DFT results

| Crystal | Symmetry | Method | Result |
|---|---|---|---|
| EuPSe3 | P2_1/c | r2SCAN+rVV10 and HSE06 | frequency ω of the strongest infrared-active mode 438 1/cm; band strength A of the most intense IR absorption 195 km/mol; total IR intensity 683 km/mol; highest polar LO phonon frequency 468 1/cm |
| Sr2ZnSnSe5 | Cmc2_1 | r2SCAN with spin–orbit coupling | spin-orbit-induced spin splitting in the valence band 0.00 meV; k-linear spin-splitting coefficient of the valence band 0.06 eV Å; magnitude of the conduction-band spin splitting 0.00 meV; conduction-band spin-splitting coefficient α 0.07 eV Å |